First-principles data

crystal & space group & method & volume of the conventional unit cell [Å³] & number of atoms in the cell \\
\hline
CdHgZnS$_{3}$ & Cm & Stillinger-Weber (force field) & 277.3 & 12 \\